Computed values

| compound | space group | system | theory | remark | E_vac − E_F [eV] |
|---|---|---|---|---|---|
| CaPtIn2 | Cmcm | (170)-oriented surface | r2SCAN | - | 3.41 |
| GeSeTe | Pmm2 | sheet, 2-layer-thick film | rVV10 | doubtful | 4.86 |
| MgB | R-3m | (11-20)-oriented surface, 9.4 Å thick film | HISS | - | 4.02 |
| Ta6CN2 | P-31m | (0001)-oriented surface, terminated by 3 Ta over C | r2SCAN | - | 4.78 |
| γ′-tetrairon nitride | Pm-3m | (111)-oriented surface, terminated by 4 Fe over N | r2SCAN | - | 4.72 |
| Tm6CoBi2 | P-62m | (0001) surface, ending in Tm3Bi2 over Tm3Co | r²SCAN+rVV10 | - | 3.58 |
| CrMnAl | I4mm | (101)-oriented surface, terminated by Al over Cr | r2SCAN | - | 4.28 |
| Ta3V2Mo3 | Immm | (010) surface, 9.0 Å film | r²SCAN+SOC | - | 4.77 |